According to r²SCAN, RbGeCl3 [Pmn21] has an effective mass of electrons of 0.90 m₀. According to r2SCAN+rVV10, TlSrVS4 [P21/m] has an effective mass of electrons of 1.50 m₀.